Computed values

compound	symmetry	theory	remark	total magnetic moment [μB/formula unit]
Na6Fe4O9	P-1	DFT (r2SCAN)	-	0.00
bismuth selenide iodide (BiSeI)	Cmc2$_{1}$	r2SCAN+rVV10	-	0.00
Cr$_{2}$TaO$_{6}$	P2$_{1}$	HSE06+D3	-	0.00
Mg$_{3}$O$_{2}$S	C2/m	r2SCAN+rVV10	-	0.00
Cr$_{3}$RuAl$_{4}$	P4/mmm	WC	another spin order may be lower	8.44
Fe$_{2}$CoNi	Pmmm	DFT (PBE)	-	7.12
SbP$_{2}$N$_{4}$	R3m	r2SCAN+rVV10	-	0.00
DyAuSi	P6$_{3}$mc	DFT (r2SCAN)	4f moments left out	0.00